Calculated properties

Q: What does DFT (r2SCAN) give for brownmillerite Sr$_{2}$ScGaO$_{5}$?
A: The volume is 14.2 Å^3/atom.